formula & space group & case & functional & result \\
\hline
ZnAl$_{2}$O$_{4}$ spinel & - & electron transport & HSE06+SOC & highest power factor over relaxation time (300 K) 2.5 ×10¹⁰ W/(m K² s); highest power factor over relaxation time (600 K) 7.0 ×10¹⁰ W/(m K² s); highest power factor over relaxation time (900 K) 13 ×10¹⁰ W/(m K² s) \\
InAs$_{0.75}$P$_{0.25}$/In$_{0.9375}$Al$_{0.0625}$P interface on a (110) In$_{0.625}$Al$_{0.375}$As substrate & - & - & HSE06+SOC & electron barrier from the first layer into the second 0.308 eV; hole barrier from the first layer into the second 0.454 eV; computed first layer's gap 0.594 eV; computed second layer's gap 1.356 eV \\
SrNiPN & P4/nmm & - & r2SCAN & unscreened plasma energy of free electrons 3.63 eV; least unscreened plasma energy over polarisations 1.75 eV; lowest plasmon 1.67 eV; width of clear window above plasmon 0.12 eV; sunlight absorbed by an opaque piece 59 %; daylight through a 10 nm film 66 % \\
NiSn4 & P4/nbm & (100) surface, 6.3 Å film & HSE03 & computed band gap 0.00 eV \\